Computed values

- Heusler Cu2InLa: r²SCAN bulk modulus B 79 GPa
- AsC2GeTi4 (P-6m2): r²SCAN bulk modulus B 172 GPa